Within PBE, Li4Y3Mg2Si5 [Immm] is found to have a ρ_calc of 3.08 g/cm^3, an E_coh of 3.62 eV/atom and a N(EF) of 0.36 per eV per atom.
Within PBEsol, hexagonal lithium phosphide [P63/mmc] (+1% biaxial strain in the (0001) plane) is found to have an out-of-plane strain normal to (0001) of -0.065 %.